DFT results

r²SCAN run on CuInSSe (space group I2_12_12_1, #24), -2.25% strain applied along the [001] axis finished: volume = 22.7 Å³/atom
r2SCAN+rVV10 with HSE06 band edges run on C2/m MnPS3(001)/P-3m1 Ba5Nb4O15(0001) junction finished: valence offset (film less substrate) = -0.424 eV, conduction offset (film less substrate) = -1.54 eV
r2SCAN+rVV10 run on film of Cmce BaSiN2(010) on Fm-3m ThO2(110) finished: work of separation = 0.869 J/m², shortest distance across = 2.64 Å, interface dipole = -0.870 eV
r2SCAN+rVV10 with HSE06 band edges run on Sn(PF6)F (space group P1), Cl on F's site, site 1a at 0.54 0.92 0.87 finished: emission width at 300 K (electron capture at charge +1) = 0.79 eV
r²SCAN run on MnBe (space group Pm-3m, #221), (110) surface plane finished: work function = 4.64 eV
GGA-PBEsol run on MgZr2Mo (space group P4/mmm, #123), +1.5% strain applied along the [001] axis finished: calculated band gap = 0.00 eV
r²SCAN run on Sr2Cu2CoO2Se2 (space group I4/mmm, #139), (101) surface plane, terminated by Se over Cu, from the bulk band edges finished: surface electron affinity = 2.86 eV
r²SCAN run on YNbRu2 (space group Fm-3m, #225) finished: shear modulus = 68 GPa, Young's modulus = 180 GPa